[r2SCAN] cubic Na4Mn3ZnF12 (Im-3m) (remark: another spin order may be lower): magnetic moment per formula unit = 5.0 μB
[r2SCAN+rVV10] monoclinic MgGePCl3 (Pm): net magnetic moment = 0.00 μB/formula unit
[r2SCAN+rVV10] rhombohedral Cs2AgGaBr6 (R-3m): total spin moment = 0.00 μB per formula unit
[r2SCAN] Heusler TiMnCo2 (Fm-3m): net magnetic moment = 5.01 μB/formula unit
[HSE06] Cu2ZnGeTe3S (Cm): net moment = 0.00 μB/formula unit
[LDA] Ni3In (Pm-3m): net magnetic moment = 0.62 μB per formula unit
[r2SCAN+U] NaLi2Fe(CO3)(PO4) (P21): total magnetic moment per formula unit = 0.00 μB
[r2SCANh] CaFe2O4-type strontium indium oxide: net moment per formula unit = 0.00 μB
[r2SCAN+rVV10] monoclinic K3CeNp2Te6 (C2/m): total magnetic moment = 9.0 μB/formula unit
[r2SCAN+rVV10] rhombohedral ZnCrF6 (R-3): net moment = 2.0 μB/formula unit
[r2SCAN+rVV10] orthorhombic lithium rhodanide (Pmmn): magnetic moment per formula unit = 0.00 μB
[HSEsol] stannite-type Cu2HgSnTe4: total magnetic moment = 0.00 μB per formula unit
[r2SCAN] tetragonal PdBeAs (P4/nmm): total spin moment = 0.00 μB/formula unit
[r2SCAN+rVV10] BaRhCuGe2 (I-4m2): magnetic moment = 0.00 μB/formula unit
[r2SCAN+U] orthorhombic tungstic oxide (Ima2): net moment per formula unit = 0.00 μB
[r2SCAN] Nb8W2Mo (C2/m): net magnetic moment = 0.00 μB per formula unit
[r2SCAN] hexagonal Y3FeAl3Si2 (P-62m): total magnetic moment = 0.00 μB/formula unit
[r2SCAN+rVV10] Gd6FeBi2 (P-62m): magnetic moment = 46.10 μB/formula unit
[r2SCAN] AgHgGaS3 (Cm): total magnetic moment per formula unit = 0.00 μ_B
[PBEsol] cubic MnCu2Ga (Fm-3m): magnetic moment = 3.52 μB/formula unit
[r2SCAN] La3Ga5SiO14 (P3): magnetic moment = 0.00 μB/formula unit
[PBEsol] orthorhombic Ti3GaC (Cmcm): total spin moment = 0.00 μB per formula unit
[r2SCAN+rVV10] TiP3N6 (C2/c) (remark: the magnetic order is undecided): total spin moment = 1.0 μB per formula unit
[r2SCAN+U] monoclinic Ba2YFeO5 (P2_1/c): net magnetic moment = 0.00 μB/formula unit
[r2SCAN] YNi5H (P3m1): magnetic moment = 1.32 μB/formula unit
[r2SCAN] rhombohedral Mn4Fe3Al (R-3m): total magnetic moment = 12.75 μB per formula unit
[PBE+U] orthorhombic Ca5TiMn4O15 (Pmm2) (remark: another spin order may be lower): total magnetic moment per formula unit = 12.03 μ_B
[r2SCAN] orthorhombic ScOs2SiC (Cmcm): magnetic moment = 0.00 μB/formula unit
[PBE] 2H-BaMnO3 (P63/mmc) (remark: other calculations of this phase find no net moment): net magnetic moment = 3.0 μB/formula unit
[r2SCAN] cubic MnAg2Sn (Fm-3m) (remark: another spin order may be lower): total spin moment per formula unit = 4.32 μB
[HSE06] monoclinic AlNbO4 (C2/m): magnetic moment = 0.00 μB/formula unit
[r2SCAN] monoclinic Pa2VS5 (C2/c): net moment = 0.00 μB/formula unit